DFT results

Q: What does HSE06 give for the (v$_{\mathrm{O}}$ + v$_{\mathrm{O}}$) complex in zincite (zinc(II) oxide) (remark: v_O–v_O(+4) may not be converged)?
A: The metastable transition level above valence band (+4/+3) is 1.08 eV and the metastable transition level below conduction band (+4/+3) is 1.45 eV.

Q: What does r2SCAN give for the (O$_{\mathrm{N}}$ + H$_{\mathrm{i}}$) complex in beta-trisilicon tetranitride (remark: the host may rearrange around O_N–H_i(-4); some electrons of O_N–H_i(-4) may be the host's own; O_N–H_i(-4) may not be converged)?
A: The metastable transition level above valence band (-3/-4) is 4.72 eV.

Task: estimate the r2SCAN result for the (v$_{\mathrm{La}}$ + H$_{\mathrm{i}}$) complex in hexagonal lanthanum(III) oxide (space group #164).
Answer: metastable transition level above valence band (-1/-2) 0.27 eV, metastable transition level above valence band (-2/-3) 4.25 eV and metastable transition level above valence band (-3/-4) 2.47 eV

Task: estimate the r2SCAN result for Sc on Hf's site next to interstitial H in HfZrO4 (space group Pc) (an ordered alloy).
Answer: metastable transition level above valence band (0/-1) 4.56 eV and metastable transition level above valence band (-1/-2) 2.24 eV

Task: estimate the r2SCAN result for N on O's site next to a vacancy of Mg in MgO (space group Fm-3m) (remark: N_O–v_Mg can rearrange into a lower defect).
Answer: metastable transition level above valence band (+1/0) 1.62 eV and metastable transition level above valence band (0/-1) 0.55 eV